Simulation summary

Calculations on PuLaCaN3 (space group P2_1/m, No. 11) with r2SCAN yield a M_tot per f.u. of 4.00 μB.